DFT results

When tetragonal rubidium iridium antimonide (RbIr2Sb2) (space group I4/mmm, #139) is calculated with DFT (r2SCAN), the compression modulus is 46 GPa.

We ran DFT (r2SCAN) on orthorhombic Ba-Pd-Ga compound Ba2Pd5Ga4 (space group Fmmm, #69) and found that its compression modulus is 78 GPa.

When Ti2PtP2 (space group P63/mmc) is calculated with DFT (r2SCAN), the compression modulus is 160 GPa.

We ran r²SCAN+U+rVV10 on triclinic WSe6ICl6 (space group P-1, #2) and found that its compression modulus is 17 GPa.